{"formula": "Y6Ir5Zn intermetallic", "sg": "No. 71", "xc": "DFT-r2SCAN", "reflection dip wavelength λ_dip [nm]": 480, "reflectance at the dip minimum [%]": 34}
{"formula": "CaInBi4 intermetallic", "sg": "No. 63", "xc": "r2SCAN+rVV10", "small-sphere absorption in water over the 400–700 nm range [μm²/μm³]": 16, "small-sphere absorption in water over the 700–1350 nm range [μm²/μm³]": 2.2}
{"formula": "TaNb5Ir2", "sg": "P-4m2", "xc": "DFT-r2SCAN", "reflectance (λ = 450 nm) [%]": 62, "reflectance (λ = 550 nm) [%]": 64, "reflectance (λ = 633 nm) [%]": 65, "reflectance (λ = 650 nm) [%]": 65}
{"formula": "KSmP4O12", "sg": "No. 15", "xc": "DFT-r2SCAN", "remark": "4f levels left out", "energy above the hull (EAH) [meV per atom]": 0.0, "crystallographic density D_x [g/cm^3]": 3.48}